Computed values

We ran r²SCAN+rVV10 on BiAg₂BaAs (P4/nmm) and found that its Ba 5p electron count per atom (filled states) is 6.0, its normalized first moment of the occupied Ba 5p projected density of states about E_F is -13.77 eV, its Ag 4d electron count per atom (filled states) is 9.8, its normalized first moment of the occupied Ag 4d projected density of states about E_F is -4.84 eV, its Bi 6s electron count per atom (filled states) is 1.9 and its normalized first moment of the occupied Bi 6s projected density of states about E_F is -10.99 eV.
We ran r²SCAN+rVV10 with HSE06 band edges on a native cadmium interstitial (Cdᵢ) in ZnCd₂Se₃ (Imm2) (in the growth that favours it most) (remark: further charges may be stable) and found that its defect formation energy of the +2 charge state for E_F at the valence band edge is -0.70 eV, its defect formation energy of the +1 charge state for E_F at the valence band edge is 0.94 eV and its defect formation energy of the 0 charge state for E_F at the valence band edge is 2.63 eV.
We ran r²SCAN on BaMn2As2 (I4/mmm) (at 600 K) and found that its lattice thermal conductivity is 1.8 W m⁻¹ K⁻¹, its lattice thermal conductivity κ_pure of isotopically pure material is 1.8 W m⁻¹ K⁻¹, its lattice thermal conductivity of a polycrystal with 100 nm grains is 1.5 W m⁻¹ K⁻¹, its lattice heat diffusivity is 1.0 mm²/s, its heat capacity at constant volume (C_v) is 1.75 MJ/(m³ K) and its heat-capacity-weighted mean anharmonic linewidth relative to frequency (%) is 2.8.
We ran r²SCAN+rVV10 with HSE06 band edges on strontium-site manganese (MnSr) in Au₂SrS₂ (I4₁/amd) and found that its no-phonon line energy for electron trapping by the defect in charge state +1 is 2.15 eV, its lattice reorganization energy λ (e⁻ capture, initial q = +1) is 0.57 eV, its average phonon energy for electron capture in charge state +1 is 21 meV, its emission peak energy for radiative electron capture in charge state +1 is 1.58 eV and its PL band width W(300 K) for electron capture by the +1 state is 0.42 eV.
We ran r²SCAN+rVV10 on C₄H₄AgN₃O₂ (Pca2₁) and found that its E_above_hull is 250 meV atom⁻¹, its E_coh per atom is 4.78 eV per atom and its density is 2.76 g/cm^3.
When IrZr₃Sc₃Te₂ (P-62m) is calculated with PBEsol+SOC, the TCR at 300 K is 0.35 % per K, the ρ(77 K) is 17 micro-ohm cm, the 8 nm wire resistivity at 300 K along the best of three axes is 52 micro-ohm cm, the current-weighted MFP at 300 K is 2.4 nm, the Drude scattering time τ at 300 K is 7.0 fs and the electronic heat conductivity λ_e at 300 K by the Wiedemann–Franz–Lorenz law is 8.1 W m⁻¹ K⁻¹.
We ran r²SCAN+rVV10 shifted to the HSE06 gap on YRbSeS (P6₃mc) and found that its n_⊥c (λ = 589 nm) is 2.34 and its RI at 589 nm (along c) is 2.23.
When ZnCd₂MgO₄ (R3m) is calculated with MACE-MPA-0 (machine-learned potential), the mean atomic volume is 15 A^3/atom.
When TaTiLaGe₂ (I-4m2) is calculated with r²SCAN, the unscreened Drude plasma energy is 3.34 eV, the lowest of the three principal unscreened plasma energies is 2.88 eV, the lowest plasmon frequency is 15.71 eV, the solar absorptance of an opaque sample is 50 %, the daylight transmission at 10 nm thickness is 26 % and the spectral extent of optical hyperbolicity is 0.00 eV.
When the NdAlO₃(11-20)/Y₃TaO₇(100) interface is calculated with r²SCAN+rVV10, the W_sep is 1.80 J/m², the smallest cross-interface atomic separation is 1.84 Å and the dipole-induced potential shift at the interface is 2.33 eV.
We ran optPBE-vdW on B₂Cl₃I₃ (P-6) and found that its B_0 is 6 GPa.
When NiAs-type NbS (P6₃/mmc) (-1.5% uniaxial strain along [11-20]) is calculated with rMGGAC, the average DOS within approximately ±0.2 eV of the Fermi level is 0.642 states/eV per atom and the avg. Fermi velocity v_F is 5.669 10⁵ m/s.